{"formula": "diindium selenide", "sg": "Pnnm", "case": "at 4 GPa", "xc": "PBEsol", "electronic DOS in a window of about ±0.4 eV centered on the Fermi energy [states/eV per atom]": 0.300}
{"formula": "Sc2Ti2BiSb", "sg": "I4mm", "case": "Pb-on-Sb substitution, 1 in 5", "xc": "LDA", "electronic DOS in a window of about ±0.4 eV centered on the Fermi energy [states/eV per atom]": 1.196}
{"formula": "CrSb3Se6S2", "sg": "C2/m", "xc": "rev-vdW-DF2", "electronic DOS in a window of about ±0.4 eV centered on the Fermi energy [states/eV per atom]": 0.340, "spin polarisation near the Fermi level [%]": -0.36, "largest on-site spin moment [μB]": 2.289}
{"formula": "HfTiFe4", "sg": "P-3m1", "xc": "optB88-vdW", "remark": "doubtful", "electronic DOS in a window of about ±0.4 eV centered on the Fermi energy [states/eV per atom]": 0.986, "spin polarisation near the Fermi level [%]": -11.22, "largest on-site spin moment [μB]": 1.823}
{"formula": "MoZn12", "sg": "Im-3", "xc": "BLYP", "electronic DOS in a window of about ±0.4 eV centered on the Fermi energy [states/eV per atom]": 0.319}
{"formula": "B2 ruthenium monosilicide", "case": "Ag-on-Si substitution, 1 in 16", "xc": "BEEF-vdW", "electronic DOS in a window of about ±0.4 eV centered on the Fermi energy [states/eV per atom]": 0.244}
{"formula": "Sc4Ir2In", "sg": "R-3m", "xc": "PBEsol", "electronic DOS in a window of about ±0.4 eV centered on the Fermi energy [states/eV per atom]": 0.609}
{"formula": "Ca5Ge3H", "sg": "I4/mcm", "case": "neutral missing Ge atom (9-fold site), 36-atom cell", "xc": "HSE12s", "electronic DOS in a window of about ±0.4 eV centered on the Fermi energy [states/eV per atom]": 0.340}
{"formula": "Nb3N2", "sg": "R-3c", "case": "neutral missing Nb atom, 40-atom cell", "xc": "r²SCAN", "electronic DOS in a window of about ±0.4 eV centered on the Fermi energy [states/eV per atom]": 0.366}
{"formula": "La2Ir4AsP3", "sg": "P-4m2", "case": "Sn-on-As substitution, 1 in 4", "xc": "MS0", "electronic DOS in a window of about ±0.4 eV centered on the Fermi energy [states/eV per atom]": 0.483}
{"formula": "Sn3Ge2", "sg": "Cm", "case": "As-on-Ge substitution (next to 3 Ge and 1 Sn), 1 in 12", "xc": "LDA", "electronic DOS in a window of about ±0.4 eV centered on the Fermi energy [states/eV per atom]": 0.134}
{"formula": "InSb", "sg": "Cmcm", "case": "at 4 GPa", "xc": "PBEsol", "electronic DOS in a window of about ±0.4 eV centered on the Fermi energy [states/eV per atom]": 0.378}
{"formula": "La2InBi5", "sg": "Cmmm", "case": "Sn-on-In substitution, 1 in 4", "xc": "HSE06", "electronic DOS in a window of about ±0.4 eV centered on the Fermi energy [states/eV per atom]": 0.476}
{"formula": "Sc3N2", "sg": "P-3m1", "xc": "optB88-vdW", "electronic DOS in a window of about ±0.4 eV centered on the Fermi energy [states/eV per atom]": 0.376}
{"formula": "YSi2", "sg": "P6/mmm", "case": "In substituting for Y, 1 in 8", "xc": "HISS", "electronic DOS in a window of about ±0.4 eV centered on the Fermi energy [states/eV per atom]": 0.449}
{"formula": "Y8PSe4S3", "sg": "R-3m", "case": "neutral missing Se atom (site 2 of 2), 32-atom cell", "xc": "HSE06", "electronic DOS in a window of about ±0.4 eV centered on the Fermi energy [states/eV per atom]": 0.322}
{"formula": "C28H15N5", "sg": "P-1", "case": "at 2 GPa", "xc": "optB86b-vdW", "electronic DOS in a window of about ±0.4 eV centered on the Fermi energy [states/eV per atom]": 0.095}
{"formula": "Ta7NbPt2", "sg": "Amm2", "xc": "HSE06", "electronic DOS in a window of about ±0.4 eV centered on the Fermi energy [states/eV per atom]": 0.775, "energy of mixing ΔE_mix (reference states: Nb4Pt and Ta4Pt, both in space group Fmmm) [meV atom⁻¹]": 0.935}
{"formula": "MnCo2Sn", "sg": "Fm-3m", "case": "Ge-on-Co substitution, 6.25% Ge", "xc": "PBEsol", "electronic DOS in a window of about ±0.4 eV centered on the Fermi energy [states/eV per atom]": 0.449, "spin polarisation near the Fermi level [%]": 27.41, "total spin magnetic moment of the cell [μB]": 40.95, "largest on-site spin moment [μB]": 3.240}
{"formula": "Mo2Sn3Te10", "sg": "C2/m", "xc": "r²SCAN", "electronic DOS in a window of about ±0.4 eV centered on the Fermi energy [states/eV per atom]": 0.596}
{"formula": "CoIn6", "sg": "P4/mmm", "case": "Ge-on-In substitution (site 2 of 3), 1 in 24", "xc": "LDA", "electronic DOS in a window of about ±0.4 eV centered on the Fermi energy [states/eV per atom]": 0.628}
{"formula": "Sn2Ge4SiC", "sg": "Fmm2", "xc": "r²SCAN", "electronic DOS in a window of about ±0.4 eV centered on the Fermi energy [states/eV per atom]": 0.057, "maximum phonon frequency at Γ (simulation cell) [1/cm]": 551.1}
{"formula": "Zr3TiSe8", "sg": "R-3m", "xc": "LDA", "remark": "doubtful", "electronic DOS in a window of about ±0.4 eV centered on the Fermi energy [states/eV per atom]": 0.201}
{"formula": "Sc2V2GeSi", "sg": "P4mm", "case": "Hf-on-Sc substitution (5-fold site), 12.5% Hf", "xc": "PBEsol", "electronic DOS in a window of about ±0.4 eV centered on the Fermi energy [states/eV per atom]": 0.840, "total spin magnetic moment of the cell [μB]": 0.001, "largest on-site spin moment [μB]": 0.000}
{"formula": "Hf2Zr5C3N4", "sg": "R3m", "case": "at 4 GPa", "xc": "PBEsol", "electronic DOS in a window of about ±0.4 eV centered on the Fermi energy [states/eV per atom]": 0.241}
{"formula": "TiIrSi", "sg": "Pnma", "xc": "vdW-DF-C09", "electronic DOS in a window of about ±0.4 eV centered on the Fermi energy [states/eV per atom]": 0.643}
{"formula": "yttrium hexaboride", "sg": "Pm-3m", "case": "W-on-Y substitution, 1 in 4", "xc": "rev-vdW-DF2", "electronic DOS in a window of about ±0.4 eV centered on the Fermi energy [states/eV per atom]": 0.186}
{"formula": "Ni2Se3", "sg": "R-3c", "case": "neutral Se interstitial, 30-atom cell", "xc": "vdW-DF-cx", "electronic DOS in a window of about ±0.4 eV centered on the Fermi energy [states/eV per atom]": 0.637}
{"formula": "Ti2Cr", "sg": "I4/mmm", "xc": "r²SCAN", "electronic DOS in a window of about ±0.4 eV centered on the Fermi energy [states/eV per atom]": 1.522}
{"formula": "Ti5Co6Cu", "sg": "C2/m", "case": "neutral missing Co atom (13-fold site), 24-atom cell", "xc": "LDA", "electronic DOS in a window of about ±0.4 eV centered on the Fermi energy [states/eV per atom]": 0.875}
{"formula": "CaMg14Zr", "sg": "P4/mmm", "xc": "HSE06", "electronic DOS in a window of about ±0.4 eV centered on the Fermi energy [states/eV per atom]": 0.480}
{"formula": "neptunium trihydride", "sg": "P-3m1", "xc": "HSE06", "electronic DOS in a window of about ±0.4 eV centered on the Fermi energy [states/eV per atom]": 0.184, "largest on-site spin moment [μB]": 2.801}